1. Tb$_{3}$CuSiSe$_{7}$ (P6$_{3}$, hexagonal): DFT (r2SCAN) effective mass of electrons 0.73 m0
2. ordered Sr$_{0.5}$Ca$_{0.5}$Te$_{2}$ (P4/nbm, tetragonal): DFT (r2SCAN) effective mass of electrons 0.41 m0
3. Cd4ZnSe5 (I-4), -2.4% biaxial strain in the (001) plane: DFT (PBEsol) effective mass of electrons 0.06 m0
4. Na$_{2}$BeGeSeS$_{3}$ (P1, triclinic): DFT (r2SCAN) effective mass of electrons 2.06 m0
5. YTlSe$_{3}$ (R3m, rhombohedral): rev-vdW-DF2 effective mass of electrons 0.27 m0
6. LiTlHgTe$_{2}$ (C2/m, monoclinic): r²SCAN+rVV10 effective mass of electrons 0.26 m0
7. LaLuNb2S8 (I-4): optB88-vdW effective mass of electrons 1.30 m0
8. K$_{2}$GeSe$_{3}$ (C2/m, monoclinic): r²SCAN+rVV10 effective mass of electrons 0.87 m0
9. GdHoCu$_{2}$O$_{2}$S$_{2}$ (P4mm, tetragonal): DFT (r2SCAN) effective mass of electrons 0.37 m0
10. YScWO$_{6}$ (P$\bar{3}$1c, trigonal): DFT (r2SCAN) effective mass of electrons 3.30 m0
11. Mn(PO$_{4}$)(OH) (P$\bar{1}$, triclinic): r²SCAN+U effective mass of electrons 1.80 m0
12. KBiSeTe (R3m, rhombohedral): LAK effective mass of electrons 0.20 m0
13. ordered Mg$_{0.2}$Cd$_{0.8}$S (R3m, rhombohedral): r²SCAN+rVV10 effective mass of electrons 0.19 m0
14. KBrCl (C2/m, monoclinic): r²SCAN+rVV10 effective mass of electrons 1.70 m0
15. RbCaYCl6 (P-31c): r²SCAN+rVV10 effective mass of electrons 7.20 m0
16. CuSbS$_{3}$ (R$\bar{3}$, rhombohedral): r²SCAN+rVV10 effective mass of electrons 0.14 m0